Simulation summary

B2NP (space group No. 187) by r2SCAN+D3(BJ) -> unit-cell volume (4 atoms) 52.76 Å³, volume per atom 13.19 Å³
K2NbO6Sb (space group No. 225) by RPBE -> unit cell volume 540.0 Å³, number of formula units Z 4
HgIn2Te (space group No. 166) by r2SCAN+rVV10 -> unit-cell volume (hexagonal axes, 12 atoms) 339.6 Å³
AsIn3S3 (space group No. 8) by MACE-MPA-0 (machine-learned potential) -> unit cell volume (Z = 2) 405.8 Å³
BaF6Mo (space group No. 148) by DFT-PBEsol -> volume of the unit cell (hexagonal axes, 24 atoms) 551.8 Å³
SnTe4Zr (space group No. 156) by rev-vdW-DF2 -> volume of the unit cell 189.9 Å³, number of formula units Z 1
GeSiZr (space group No. 22) by PET-OMat-S (machine-learned potential) -> unit-cell volume 421.4 Å³, number of atoms in the cell 24
Sr2SnPbSi (space group Pm) by DFT-PBEsol -> unit-cell volume 150.3 Å³, number of atoms in the cell 5
CdPb4Se5 (space group No. 87) by PET-OMat-S (machine-learned potential) -> volume of the unit cell (Z = 2) 575.8 Å³, volume per atom 28.79 Å³
olivine-type CaGeMnO4 by r2SCAN+U -> unit cell volume 377.2 Å³, number of formula units Z 4, volume per atom 13.47 Å³
Au2AgIn (space group I-4m2) by r2SCAN+rVV10 -> unit cell volume (8 atoms) 144.0 Å³
rock-salt MgS (space group Fm-3m) by PET-OMAD-S (machine-learned potential) -> unit cell volume (8 atoms) 138.8 Å³
AlIrMgZr (space group No. 216) by PET-MAD-S 1.6 (machine-learned potential) -> unit-cell volume (Z = 4) 268.4 Å³
In2LuNi (space group No. 63) by MACE-MPA-0 (machine-learned potential) -> unit cell volume 321.8 Å³, number of formula units Z 4
Sr3Al3Ge2NbO14 (space group P321) by DFT-r2SCAN -> unit cell volume (Z = 1) 303.2 Å³
BaMg2P2 (space group No. 70) by DFT (LDA) -> volume of the unit cell (Z = 8) 969.9 Å³, volume per atom 24.25 Å³